Computed values

Compound & Symmetry & Method & Result \\
\hline
ZrNbNiSi$_{2}$ & C2/m & DFT-PBEsol & unit cell volume (20 atoms) 296.4 Å³; volume per atom 14.82 Å³ \\
LuPaO$_{4}$ & C2/m & DFT-r2SCAN & unit cell volume 301.9 Å³; number of atoms in the cell 24 \\